Crystal; Space group; Theory; Result
trigonal SrBiPuO6 (strontium bismuth plutonium oxide); P-31c; r2SCAN+U; cell volume V (18 atoms) 297.7 Å³
LaAu3Zn5; P4/nmm; r²SCAN; "cell volume V 325.8 Å³; number of formula units Z 2"